RbPt2S3 (R-3m)
functional: r2SCAN
E<sub>form</sub>: -0.8 eV/atom

Ba<sub>2</sub>Au<sub>6</sub>GaAl (C2/m, No. 12)
functional: r2SCAN
Drude plasma frequency: 3.80 eV
rms electron group velocity at E<sub>F</sub>: 6.35 ×10⁵ m/s
ρ<sub>0λ</sub> product: 22.6 ×10⁻¹⁶ Ω m²
minimum unscreened plasma frequency: 3.55 eV
max. plasma freq.: 4.01 eV
ρ<sub>0λ</sub> along the best axis: 20.5 ×10⁻¹⁶ Ω m²

4H-SiC covered by amorphous La<sub>2</sub>Sr<sub>2</sub>O<sub>5</sub>
functional: r2SCAN
remark: a learned potential made the glass
insulator mass density ρ: 4.97 g/cc
ion-clamped dielectric constant of the insulator: 3.60

Cu<sub>2</sub>ZrTe<sub>3</sub> (C2/m, No. 12)
functional: HSE06 + spin-orbit coupling
intrinsic thermopower along the most conductive direction at room temperature: 73 μV K⁻¹
intrinsic thermopower along the most conductive direction at 600 K: 14 μV K⁻¹
intrinsic thermopower along the most conductive direction at 900 K: -12 μV K⁻¹
Seebeck coefficient α without doping (second most conductive axis, T = 300 K): 311 μV K⁻¹
Seebeck coefficient α without doping (second most conductive axis, T = 600 K): 140 μV K⁻¹
Seebeck coefficient α without doping (second most conductive axis, T = 900 K): 84 μV K⁻¹